First-principles data

orthorhombic magnesium mercury telluride (MgHg2Te3) (Cmc2_1, no. 36) | HSE06+SOC | ratio of electrical conductivity to relaxation time at 600 K without doping: 0.00092 ×10¹⁸ per Ω m s | ratio of electrical conductivity to relaxation time at 900 K without doping: 0.025 ×10¹⁸ per Ω m s